First-principles data

Task: estimate the r2SCAN result for MgZnS2 (P-4m2).
Answer: largest shear thickness coupling k2 2.5 %, largest clamped film e31f 0.25 C/m² and largest harvesting figure 1.0 GPa

Task: estimate the r2SCAN result for high-pressure orthorhombic FeP4.
Answer: largest shear thickness coupling k2 0.3 %, largest clamped film e31f 0.35 C/m² and largest harvesting figure 0.62 GPa